Calculated properties

We ran vdW-DF-cx on LaNaSe₄Sr₂ (P2/m, no. 10) ((001) biaxial strain, ε = -1%) and found that its calculated direct band gap is 1.449 eV.